* Ga4PAsSb2 in R3m, at 6 GPa: GGA-PBEsol lowest optical phonon at the zone centre (negative if imaginary) 34.34 cm⁻¹
* SrZrCu2 in P4/mmm: HSE lowest optical phonon at the zone centre (negative if imaginary) 69.08 cm⁻¹
* In2Al2PAs3 in R3m: r²SCAN lowest optical phonon at the zone centre (negative if imaginary) 44.94 cm⁻¹
* PtNiTe4 in P2/m: rVV10 lowest optical phonon at the zone centre (negative if imaginary) 67.27 cm⁻¹